Simulation summary

r2SCAN+rVV10 run on Al2O3(0001) [R-3c] covered by AgCoO2(0001) [P63/mmc] finished: work of separation = 1.06 J/m2, minimum distance across the interface d_min = 2.39 angstrom, interface dipole Δ = 1.20 eV
r2SCAN+U run on C2/c clinoferrosilite (FeSiO3) finished: C11 = 173 GPa, C12 = 70.6 GPa, C13 = 60.1 GPa, C22 = 146 GPa, C23 = 79.5 GPa, C33 = 270 GPa
r2SCAN meta-GGA run on BeMgSe2 [I-42d, #122] finished: mean Mg on-site force constant = 103 N/m, mean Be on-site force constant = 106 N/m, mean Se on-site force constant = 136 N/m
r2SCAN meta-GGA run on Ir3RuCr4 [I4/mmm, #139] finished: mean Bader basin volume V_Bader of Cr = 9.7 Å3, mean Bader basin volume V_Bader of Ru = 15.8 Å3, mean Bader basin volume V_Bader of Ir = 17.9 Å3
r2SCAN meta-GGA run on PdRa2O4 [I4/mmm, #139] finished: N_6d(EF) of Ra in states/(eV·Ra atom) = 0.050, N_4d(EF) of Pd in states/(eV·Pd atom) = 1.31, N_2p(EF) of O in states/(eV·O atom) = 0.49
r2SCAN with HSE06 band edges run on BiAgSCl2 [Cmcm, #63] finished: n-type doping limit below the CBM = 0.57 eV
r2SCAN meta-GGA run on PdRh3Ca2As4 [P-4m2, #115] finished: unscreened Drude ħω_p = 4.18 eV, minimum principal-axis bare plasma energy ħω_p,min = 2.94 eV, lowest plasmon energy = 17.16 eV, localized surface plasmon resonance quality factor −ε1/ε2 at 633 nm = 0.56, percentage of solar radiation absorbed by an opaque slab = 41 %, light transmittance τv of a 10 nm layer = 44 %
r2SCAN meta-GGA run on Ba2(O2)F6 [P-1] finished: C11 = 66.0 GPa, C12 = 27.8 GPa, C13 = 31.1 GPa, C22 = 49.3 GPa, C23 = 44.9 GPa, C33 = 78.4 GPa
r2SCAN with HSE06's shift run on amorphous Sb33Ge31Se36 (remark: a learned potential made the glass; this method failed a lab check: Tauc gap, between like materials) finished: calculated Eg (Tauc) = 0.425 eV
r2SCAN meta-GGA run on Au2Y6N [P21/c, #14] finished: N(EF) = 0.71 per eV per atom
r2SCAN meta-GGA run on MoBa3S6 [Pbcn, #60] finished: volume = 29.6 Å³/atom
HISS run on CeO2, (111)-cut slab, approximately 9 Å thick finished: calculated energy band gap = 4.19 eV
MACE-MPA-0 (machine-learned potential) run on Hf2CSb [P63/mmc] finished: lowest optical phonon frequency at Γ (imaginary shown as negative) = 56.58 1/cm
r2SCAN meta-GGA run on Y2Pd12Si7 [P-3] finished: ΔHf = -0.83 eV per atom
MACE-MPA-0 (machine-learned potential) run on Ca2TaSnO6 [R3] finished: ΔHf = -2.74 eV per atom
r2SCAN+U run on CoInGaO4 [Imma] finished: energy above the convex hull = 42 meV atom⁻¹, theoretical density = 6.40 g/cm^3
r2SCAN with spin–orbit coupling run on InBiBa2O6 [Fm-3m, #225], conduction-band electrons (remark: The undoped crystal's own electrons and holes change the coefficient by 10 μV/K or more up to 10¹⁸ per cm³ at 300 K, up to 10¹⁹ at 600 K and up to 10¹⁹ at 900 K, and the second set's often at heavier doping and lower temperature too. Those values hang on the gap, and on giving electrons and holes the same relaxation time. r2SCAN usually makes a gap too narrow. HSE06 gives these bands a gap of 0.89 eV) finished: maximum S²σ/τ at room temperature = 1.2 ×10¹⁰ W/(m K² s), maximum S²σ/τ at 600 K = 3.1 ×10¹⁰ W/(m K² s), maximum S²σ/τ at 900 K = 5.8 ×10¹⁰ W/(m K² s)
r2SCAN meta-GGA run on Ru6LaCaB4 [Pmmm, #47] finished: N_3d(EF) of Ca in states/(eV·Ca atom) = 0.16, N_5d(EF) of La in states/(eV·La atom) = 0.14, N_4f(EF) of La in states/(eV·La atom) = 0.068, N_4d(EF) of Ru in states/(eV·Ru atom) = 1.09, N_2p(EF) of B in states/(eV·B atom) = 0.18
r2SCAN+rVV10 run on RbC6HO4Cl2·2H2O [P21/c] finished: energy above the convex hull = 229 meV atom⁻¹, cohesion energy = 4.74 eV per atom, theoretical density = 2.33 g/cm^3
r2SCAN+rVV10 run on ZnCs3Cl5 [I4/mcm, #140] finished: average Cs vibrational frequency ωav = 57 1/cm, average Zn vibrational frequency ωav = 158 1/cm, average Cl vibrational frequency ωav = 138 1/cm
r2SCAN meta-GGA run on Zn4La3Ca [P4/mmm, #123] finished: lightness in the CIE L*a*b* color space = 83, CIELAB a* = -4, b* value = -2, CIELAB chroma = 4
BLYP+D3 run on F [R-3m], at 1.5 GPa finished: lowest optical phonon frequency at Γ (imaginary shown as negative) = 85.37 1/cm
r2SCAN+rVV10 run on U2CeK3Se6 [C2/m, #12] finished: magnetic moment on the cerium atom = 1.09 μB, magnetic moment on the uranium atom = 2.66 μB
r2SCAN meta-GGA run on Ca2MgIr3 [P63/mmc] finished: saturation magnetic polarisation Js = 0.052 T, spin polarisation P(EF) = -44 %